{"formula": "Co2Sc2Ge", "sg": "C2/c, #15", "xc": "r2SCAN + spin-orbit coupling", "orbital moment μ_L of Sc for b-axis magnetisation [Bohr magnetons]": -0.001, "orbital moment μ_L of Co for b-axis magnetisation [Bohr magnetons]": 0.044}
{"formula": "ZnCo6La12", "sg": "Im-3, #204", "xc": "r2SCAN + spin-orbit coupling", "orbital magnetic moment of cobalt with spins along c [Bohr magnetons]": 0.040, "orbital moment of Co for a-axis magnetisation [Bohr magnetons]": 0.039}
{"formula": "Nb3NiS6", "sg": "P6_322, #182", "xc": "r2SCAN + spin-orbit coupling", "orbital magnetic moment of nickel with spins along c [Bohr magnetons]": 0.072, "m_orb(Ni) for M ∥ [120] [Bohr magnetons]": 0.068}
{"formula": "FeRh2Cu2", "sg": "R-3m", "xc": "r2SCAN + spin-orbit coupling", "orbital magnetic moment of copper with spins along c [Bohr magnetons]": 0.005}
{"formula": "VScSb", "sg": "Pnma, #62", "xc": "r2SCAN + spin-orbit coupling", "orbital moment μ_L of V for b-axis magnetisation [Bohr magnetons]": -0.023}
{"formula": "Ga2NiCo", "sg": "P4/mmm, #123", "xc": "r2SCAN + spin-orbit coupling", "orbital magnetic moment of cobalt with spins along c [Bohr magnetons]": 0.041, "orbital magnetic moment of nickel with spins along c [Bohr magnetons]": 0.012, "orbital moment of Co for a-axis magnetisation [Bohr magnetons]": 0.039, "orbital moment of Ni for a-axis magnetisation [Bohr magnetons]": 0.005}
{"formula": "manganese tetrathiomolybdate", "sg": "Cmm2, #35", "xc": "r2SCAN + spin-orbit coupling", "orbital moment of Mn for a-axis magnetisation [Bohr magnetons]": -0.003, "orbital moment of Mo for a-axis magnetisation [Bohr magnetons]": -0.010, "orbital magnetic moment of manganese with spins along c [Bohr magnetons]": -0.007, "orbital magnetic moment of molybdenum with spins along c [Bohr magnetons]": -0.006}
{"formula": "NbVCu2Ge4", "sg": "P4mm", "xc": "r2SCAN + spin-orbit coupling", "orbital magnetic moment of vanadium with spins along c [Bohr magnetons]": -0.003, "orbital moment of V for a-axis magnetisation [Bohr magnetons]": -0.002}